Calculations on Y$_{6}$Ru$_{5}$Pd (Immm) with r²SCAN yield an average net Bader charge per Y atom of 1.53 e, an average net Bader charge per Ru atom of -1.55 e and an average net Bader charge per Pd atom of -1.39 e.
With HSE06, we obtain for 2H-YCuO$_{2}$ (P6$_{3}$/mmc) a calculated electronic band gap of 3.96 eV. In the lab, YCuO2 (phase not stated) shows an optical gap of 3.5 eV.